K2NpO4 (I4/mmm) by r²SCAN+rVV10 => volume of the conventional unit cell (Z = 2) 239.8 Å³
Cr2O5 (I213) by r²SCAN+U => volume of the conventional unit cell 764.4 Å³, number of formula units Z 4
Ba3Y4O9 (R3) by DFT-PBEsol => volume of the conventional unit cell (hexagonal axes, Z = 3) 800.4 Å³
Ta2WCN2 (P3m1) by DFT-PBE => volume of the conventional unit cell (Z = 1) 64.99 Å³
N3Nb2Zr (P-62m) by DFT-r2SCAN => volume of the conventional unit cell 135.1 Å³, number of atoms in the cell 12
HfPtS2Se2 (Cm) by r²SCAN+rVV10 => volume of the conventional unit cell 265.3 Å³, number of formula units Z 2, volume per atom 22.11 Å³
TiTa2V2O10 (P-421m) by DFT-HSE06 => volume of the conventional unit cell (30 atoms) 327.0 Å³
AsCl4P3Te4 (P3m1) by r²SCAN+D3(BJ) (remark: doubtful: it relaxed to a cell whose proportions differ from the given one's by over 8%) => volume of the conventional unit cell 305.9 Å³, number of atoms in the cell 12